Calculated properties

AsMgNa (P4/nmm) by hybrid DFT (HSE06) → E_f -0.75 eV per atom
Ga3Sr2 (Cmcm) by DFT (r2SCAN) → magnetic moment per atom 0.00 μB per atom
AgMo2O8Y (C2/m), hole transport by HSE06 with spin–orbit coupling → Seebeck coefficient α for a doping density of 1e+18/cm³ at room temperature 679 μV/K, Seebeck coefficient α for a doping density of 1e+19/cm³ at room temperature 480 μV/K, Seebeck coefficient α for a doping density of 1e+20/cm³ at room temperature 282 μV/K, Seebeck coefficient α for a doping density of 1e+21/cm³ at room temperature 92 μV/K
Ba2BrLaN2 (P-3m1) by r2SCAN+rVV10 → modulus of rigidity (G) 31 GPa, Young's modulus (Y) 79 GPa
Cd4Hg2SSe5 (P3m1) by PET-OMat-S (machine-learned potential) → bulk modulus 45 GPa
Al2NiRu (P4/mmm) by DFT (r2SCAN) → Ni 3d orbital occupancy per atom 8.9, centroid of the occupied Ni 3d PDOS (E_F = 0) -2.41 eV, Ru 4d orbital occupancy per atom 7.7, centroid of the occupied Ru 4d PDOS (E_F = 0) -2.93 eV, Al 3p orbital occupancy per atom 2.2, centroid of the occupied Al 3p PDOS (E_F = 0) -4.51 eV
CsAu3S2 (P-3m1) by r2SCAN with spin–orbit coupling → undoped thermopower at 900 K with ∇T along a -184 μV/K, intrinsic Seebeck coefficient along the c axis at 900 K -607 μV/K
BrCuO2 (R-3m), (11-20) face, 4.7 Å film by DFT (PBEsol) → γ_surf 0.53 J/m2
C14H12Cl6Si2 (P-1), at 1 GPa by HSE06+D3 → calculated minimum direct band gap 5.167 eV
ordered AgAlTe0.5S1.5 (C2), Si on the Al site, in the growth that favours it most by r2SCAN with HSE06 band edges (remark: further charges may be stable) → defect formation energy of the +1 charge state for E_F at the valence band edge -0.76 eV, defect formation energy of the -1 charge state for E_F at the valence band edge 3.53 eV
Cu2In5Sr (Immm) by DFT (r2SCAN) → Cu–In nearest-neighbor distance 2.61 Å, Sr–Cu nearest-neighbor distance 3.52 Å
CuRh2Ti3 (P4/mmm) by HISS → mean atomic volume 14.4 Å³ per atom
Al11BaRh (C2/m) by DFT (r2SCAN) → Drude plasma energy ħΩ_p 5.41 eV, Fermi velocity v_F (rms) 7.65 ×10⁵ m/s, ρλ 13.9 ×10⁻¹⁶ Ω m², ω_p,min 4.06 eV, largest principal plasma frequency 6.47 eV, ρλ product along the best axis 10.3 ×10⁻¹⁶ Ω m²
RaSSrTe (R3m), +1% uniaxial strain along [0001] by B3LYP → calculated minimum direct band gap 3.438 eV
Ti6Ga2H (Fm-3m) by DFT (r2SCAN) → bulk modulus 128 GPa
Bi2CoO6Rh (P2_1/c) by hybrid DFT (HSE06) → largest absolute integrated magnetization in any Co atomic sphere 2.58 Bohr magnetons, largest absolute integrated magnetization in any Rh atomic sphere 0.43 Bohr magnetons